Calculated properties

barium strontium scandium oxide (BaSrScO4) (space group I4mm) by DFT (r2SCAN) => theoretical band gap of the insulating spin channel 4.89 eV
bismuth copper oxide (BiCu3O4) (space group Pm-3n) by r2SCAN+U => theoretical band gap of the insulating spin channel 1.77 eV
potassium europium bromide (KEu2Br6) (space group P-31m) by r2SCAN+rVV10 => theoretical band gap of the insulating spin channel 5.50 eV
Ti2Co4GaGe (space group R-3m) by DFT (r2SCAN) => theoretical band gap of the insulating spin channel 1.13 eV